Crystal & Space group & System & Method & Remark & Result \\
\hline
Sr3Al2F12 & Ia-3d & - & r²SCAN+U, scaled to measurement & - & Mn²⁺ emission energy (r2SCAN+U) 2.26 eV \\
Al9CuRu2 & P-3m1, trigonal & - & r²SCAN+SOC & - & density of states N(E) averaged over approximately E_F ± 0.4 eV 0.318 states/eV per atom \\
CsCl-type IrZr & - & - & r2SCAN & - & unscreened Drude plasma energy 7.39 eV; lowest plasmon energy ħω_pl 10.68 eV; Q_LSP (−ε′/ε″) at 633 nm 0.70; solar absorptance α_s (opaque) 36 %; daylight transmission at 10 nm thickness 52 %; interband ε_2 averaged over 800–2500 nm 22 \\
CuP15 & P-1 & - & r²SCAN+rVV10 & - & bulk/shear modulus ratio 1.20; longitudinal sound velocity 4.74 km/s; transverse elastic wave velocity v_t 2.98 km/s; mean sound velocity v_m 3.28 km/s; characteristic Debye temperature Θ 362 K; minimum phonon thermal conductivity 0.82 W m-1 K-1 \\
I4/mmm WSi2(110) on Cc Ga2Se3(010) & - & - & r²SCAN+rVV10 & - & shortest interfacial contact distance 2.48 angstrom; potential step due to the interface dipole -0.38 eV \\
Cd5OS4 & I-4m2, tetragonal & - & r2SCAN & signs depend on the cell's orientation & electronic contribution to the Pockels coefficient r13 0.32 pm/V; electronic contribution to the Pockels coefficient r51 0.32 pm/V \\
Sn2PbCs2S4 & C2/m, monoclinic & - & r²SCAN+rVV10 & - & E(VB) − E(VB−1) 0.84 eV \\
RhMnCsCl6 & P312, trigonal & - & r²SCAN+U+rVV10 & - & average spin moment per Mn atom including induced moments 5 μB \\
ScGdCs2Se4 & P-3m1, trigonal & - & r²SCAN+rVV10 & - & distance between the nearest scandium and selenium atoms 2.78 angstrom; distance between the nearest gadolinium and selenium atoms 2.88 angstrom; distance between the nearest cesium and selenium atoms 3.54 angstrom \\
Sr3NiGa10 & Pmmm & - & r2SCAN & - & mean atoms-in-molecules (AIM) charge on Sr 1.35 e; mean atoms-in-molecules (AIM) charge on Ni -0.53 e; mean atoms-in-molecules (AIM) charge on Ga -0.35 e \\
NaAlP2S6 & Fdd2 & at 600 K & r2SCAN & - & median speed of heat-carrying phonons along the highest-κ direction 2.2 km/s; median relaxation time of heat-carrying phonons along the highest-κ direction 4.2 ps \\
MgMnF6 & R-3 & at 300 K & r²SCAN+U & - & lattice contribution to the thermal conductivity along a within one grain of size 100 nm 5.8 W m-1 K-1; b-axis κ_ph within one 100 nm crystallite 5.8 W m-1 K-1; phonon thermal conductivity in the c direction inside one 100 nm grain 7.4 W m-1 K-1 \\
Al17Zn6AgO32 & P-42m, tetragonal & - & r2SCAN & - & mass per unit volume 4.58 g/cm³; E_hull (compound itself excluded from the hull) 30 meV/atom; cohesive energy E_c 5.81 eV atom⁻¹ \\
CuSnBiTe & R3m & - & PET-MAD-S 1.6 (machine-learned potential) & - & lowest zone-centre optic mode frequency (negative when imaginary) 27.76 cm^-1 \\
HgPuO8Te2 & C2/m, monoclinic & - & r²SCAN+rVV10 shifted to the HSE06 gap & - & direct-transition absorption onset at α = 1 × 10⁴ cm⁻¹ 3.15 eV; computed optical absorption onset relative to E_g 0.25 eV; direct-transition absorption onset at α = 10 × 10⁴ cm⁻¹ 4.21 eV; α_direct at λ = 589 nm 0.00 per μm; ideal solar cell efficiency for a 0.5 μm thick absorber with direct absorption only 2.0 % \\
wurtzite-stannite HgCu2SiS4 & - & silicon monovacancy, in the growth environment that most promotes this defect & r²SCAN with HSE06 band edges & - & formation energy at the VBM for charge state -4 7.96 eV \\